Simulation summary

| Compound | Symmetry | Theory | Result |
|---|---|---|---|
| HfZr2Mn8Al | P3m1 | r2SCAN | NN Mn–Mn separation 2.50 Å; shortest Mn–Al distance 2.87 Å; shortest Hf–Mn distance 2.91 Å; shortest Zr–Mn distance 2.94 Å |
| PtSi<sub>2</sub> | Pnnm | r2SCAN | NN Si–Si separation 2.36 Å; shortest Pt–Si distance 2.46 Å |
| Ni<sub>2</sub>Cu<sub>3</sub>Al<sub>3</sub> | P-1 | r2SCAN | shortest Ni–Al distance 2.41 Å; shortest Ni–Cu distance 2.49 Å; shortest Cu–Al distance 2.50 Å |
| Tm<sub>3</sub>Ir<sub>3</sub>Ga<sub>8</sub> | Immm | r2SCAN | NN Ga–Ga separation 2.50 Å; shortest Ir–Ga distance 2.54 Å; shortest Tm–Ir distance 2.91 Å; shortest Tm–Ga distance 2.99 Å |
| Rb<sub>2</sub>TaBr<sub>4</sub>Cl<sub>2</sub> | C2/m | r²SCAN+rVV10 | shortest Ta–Cl distance 2.35 Å; shortest Ta–Br distance 2.60 Å; shortest Rb–Cl distance 3.49 Å |
| C<sub>6</sub>H<sub>4</sub>Br<sub>2</sub>ClN | P2<sub>1</sub>/c | r²SCAN+rVV10 | shortest H–N distance 1.01 Å; shortest C–H distance 1.08 Å; shortest C–N distance 1.37 Å; NN C–C separation 1.38 Å; shortest C–Cl distance 1.74 Å; shortest C–Br distance 1.90 Å |
| LaNi<sub>4</sub>Sn<sub>2</sub> | I4/mcm | r2SCAN | NN Ni–Ni separation 2.49 Å; shortest Ni–Sn distance 2.56 Å; shortest La–Ni distance 3.08 Å |
| Cs4Au2BiAs | Amm2 | r²SCAN+rVV10 | shortest Au–As distance 2.49 Å; shortest Au–Bi distance 2.75 Å; shortest Cs–Au distance 3.61 Å; shortest Cs–As distance 3.72 Å |
| MnPd<sub>4</sub>Al | C2/m | r2SCAN | shortest Pd–Al distance 2.56 Å; shortest Mn–Pd distance 2.62 Å |
| Na<sub>3</sub>CaB<sub>5</sub>O<sub>10</sub> | P-1 | r2SCAN | shortest B–O distance 1.31 Å; shortest Na–O distance 2.22 Å; shortest Ca–O distance 2.25 Å |
| Ni8Pt2Sn | C2/m | r2SCAN | NN Ni–Ni separation 2.47 Å; shortest Ni–Pt distance 2.50 Å; shortest Ni–Sn distance 2.59 Å |
| K<sub>2</sub>AcScTe<sub>4</sub> | P2/m | r²SCAN+rVV10 | shortest Sc–Te distance 3.00 Å; shortest Ac–Te distance 3.28 Å; shortest K–Te distance 3.40 Å |
| Li<sub>3</sub>CuNi<sub>2</sub>O<sub>6</sub> | C2/m | r²SCAN+U | shortest Ni–O distance 1.90 Å; shortest Cu–O distance 1.96 Å; shortest Li–O distance 2.02 Å |
| KLiPuCl<sub>6</sub> | P-31c | r²SCAN+U | shortest Li–Cl distance 2.59 Å; shortest Pu–Cl distance 2.61 Å; shortest K–Cl distance 3.14 Å |
| nickel orthotitanate | Fd-3m | r²SCAN+U | shortest Ti–O distance 1.84 Å; shortest Ni–O distance 2.07 Å |
| NaHg6In | Cmmm | r2SCAN | NN Hg–Hg separation 3.22 Å; shortest Hg–In distance 3.22 Å; shortest Na–Hg distance 3.24 Å |
| W<sub>3</sub>Rh<sub>2</sub>Ir<sub>3</sub> | Immm | r2SCAN | shortest W–Rh distance 2.68 Å; shortest W–Ir distance 2.72 Å; NN Ir–Ir separation 2.73 Å |
| Na<sub>2</sub>Mo<sub>2</sub>O<sub>5</sub>(SeO<sub>3</sub>)<sub>2</sub> | C2/c | r2SCAN | shortest Se–O distance 1.69 Å; shortest Mo–O distance 1.71 Å; shortest Na–O distance 2.38 Å |
| NaScAt<sub>4</sub> | P2/m | r²SCAN+rVV10 | shortest Sc–At distance 2.96 Å; shortest Na–At distance 3.21 Å |
| MgNiGa<sub>2</sub> | Cmcm | r2SCAN | shortest Ni–Ga distance 2.44 Å; shortest Mg–Ni distance 2.59 Å |
| Fr<sub>3</sub>CrF<sub>6</sub> | Fm-3m | r²SCAN+U | shortest Cr–F distance 1.92 Å; shortest Fr–F distance 2.87 Å |
| TeS2 | C2 | r²SCAN+rVV10 | NN S–S separation 2.08 Å; shortest Te–S distance 2.47 Å |
| Cs<sub>2</sub>ScInI<sub>6</sub> | Fm-3m | r²SCAN+rVV10 | shortest Sc–I distance 2.87 Å; shortest In–I distance 3.23 Å; shortest Cs–I distance 4.32 Å |
| DyV<sub>6</sub>Sn<sub>6</sub> | P6/mmm | r2SCAN | NN V–V separation 2.74 Å; shortest V–Sn distance 2.78 Å; shortest Dy–Sn distance 3.03 Å |